Simulation summary

copper monoxide (CuO) (space group P4<sub>2</sub>/mmc); DFT-PBEsol; cell volume V (4 atoms) 42.66 Å³
Mo<sub>4</sub>WNb<sub>3</sub> (space group P4/mmm); MACE-MPA-0 (machine-learned potential); unit cell volume 133.1 Å³; number of formula units Z 1
Co<sub>4</sub>Sc<sub>4</sub>Ge<sub>7</sub> (space group I4/mmm); DFT (r2SCAN); unit cell volume (60 atoms) 905.4 Å³
Sn<sub>2</sub>GeC (space group P3m1); DFT-PBEsol; volume of the conventional unit cell (4 atoms) 86.71 Å³
GaIr<sub>2</sub>Hf (space group Fmmm); PET-OMat-S (machine-learned potential); unit-cell volume (16 atoms) 253.9 Å³; volume per atom 15.87 Å³
In4Al3P7 (space group Imm2); DFT (r2SCAN); unit cell volume 653.2 Å³; number of formula units Z 2; volume per atom 23.33 Å³
ZnAgAu<sub>2</sub> (space group C2/m); SevenNet-0 (machine-learned potential) (remark: doubtful: it relaxed to a cell whose proportions differ from the given one's by over 8%); unit cell volume 138.3 Å³; number of atoms in the cell 8; volume per atom 17.29 Å³
Pd<sub>9</sub>Fe<sub>7</sub> (space group I4/mmm); DFT (r2SCAN) (remark: not the ground state); cell volume (Z = 2) 450.9 Å³
chalcopyrite ZnGeSb<sub>2</sub>; PET-OMat-S (machine-learned potential); conventional cell volume (16 atoms) 474.0 Å³
GeO2 (space group Pnma); SevenNet-0 (machine-learned potential); unit cell volume (Z = 4) 127.4 Å³
Zn<sub>2</sub>Mn (space group P6/mmm); DFT (r2SCAN); cell volume (3 atoms) 43.02 Å³
MnRhPdGa (space group F-43m); DFT (LDA); unit cell volume (Z = 4) 213.4 Å³
Ti<sub>4</sub>CuFeSi<sub>4</sub> (space group Cm); DFT-PBEsol; cell volume V (Z = 2) 277.8 Å³; volume per atom 13.89 Å³
Ba<sub>3</sub>PCl<sub>3</sub> (space group Pm-3m); r2SCAN+D3; unit cell volume (7 atoms) 258.0 Å³
C<sub>10</sub>H<sub>6</sub>O<sub>6</sub> (space group C2/c); SevenNet-l3i5+D3(BJ) (machine-learned potential); unit-cell volume 868.3 Å³; number of formula units Z 4
Al<sub>2</sub>PBi (space group P3m1); DFT-PBEsol; unit cell volume 307.9 Å³; number of atoms in the cell 12
Fe<sub>7</sub>O<sub>10</sub> (space group P-1); r2SCAN+U; unit cell volume (17 atoms) 176.3 Å³
NaLuTe2 (space group R-3m); PET-OMat-S (machine-learned potential); volume of the conventional unit cell (hexagonal axes, Z = 3) 374.2 Å³; volume per atom 31.18 Å³
AlBeB<sub>4</sub> (space group Cmcm); rev-vdW-DF2; unit cell volume 194.2 Å³; number of formula units Z 4; volume per atom 8.090 Å³
Ta<sub>8</sub>CN<sub>7</sub> (space group Fm-3m); DFT (r2SCAN); volume of the unit cell 685.4 Å³; number of formula units Z 4
Ca<sub>3</sub>AsPO<sub>8</sub> (space group R3m); DFT (r2SCAN); conventional cell volume (hexagonal axes) 470.2 Å³; number of formula units Z 3; volume per atom 12.06 Å³
PbMgCa<sub>2</sub>Ge<sub>2</sub> (space group P-4m2); DFT-PBE; cell volume V (6 atoms) 173.6 Å³; volume per atom 28.94 Å³
BAs (space group P63/mmc); rev-vdW-DF2; unit cell volume (4 atoms) 73.41 Å³
PbNiEr (space group Pnma); DFT-PBE; unit cell volume (12 atoms) 251.4 Å³